First-principles data

Ti5Mn4Ga (P4/mmm) / DFT (r2SCAN) / average interband ε₂ between 800 and 2500 nm: 31
Ti5Zn2Sn (I4/mmm) / DFT (r2SCAN) / average interband ε₂ between 800 and 2500 nm: 37
Ba-Zn-Al compound Ba3Zn2Al4 (C2/m) / DFT (r2SCAN) / average interband ε₂ between 800 and 2500 nm: 28
titanium gold silicide TiAuSi (Pnma) / DFT (r2SCAN) / average interband ε₂ between 800 and 2500 nm: 26
lanthanum nickel germanide La5Ni2Ge5 (C2/m) / DFT (r2SCAN) / average interband ε₂ between 800 and 2500 nm: 34
Ca-Pd-Au compound CaPdAu6 (P4/mmm) / DFT (r2SCAN) / average interband ε₂ between 800 and 2500 nm: 32
tantalum niobium carbide Ta2Nb3C4 (C2/m) / DFT (r2SCAN) / average interband ε₂ between 800 and 2500 nm: 42
samarium nickel germanide SmNiGe2 (Cmcm) / DFT (r2SCAN) / average interband ε₂ between 800 and 2500 nm: 25
palladium indium antimonide Pd8In2Sb (C2/m) / DFT (r2SCAN) / average interband ε₂ between 800 and 2500 nm: 26
chromium rhodium boride Cr2RhB2 (Immm) / DFT (r2SCAN) / average interband ε₂ between 800 and 2500 nm: 25
La-Pd-Al compound LaPdAl5 (P4/mmm) / DFT (r2SCAN) / average interband ε₂ between 800 and 2500 nm: 24
Ca3Zn2Ge4 (C2/m) / DFT (r2SCAN) / average interband ε₂ between 800 and 2500 nm: 11
Sr2Ru2Si2C (C2/m) / DFT (r2SCAN) / average interband ε₂ between 800 and 2500 nm: 15
Ca-Pt compound Ca2Pt3 (Cmce) / DFT (r2SCAN) / average interband ε₂ between 800 and 2500 nm: 25
GaTi8N4 (I4/m) / DFT (r2SCAN) / average interband ε₂ between 800 and 2500 nm: 37
Mg-Hf-In compound MgHf3In4 (Pmna) / DFT (r2SCAN) / average interband ε₂ between 800 and 2500 nm: 42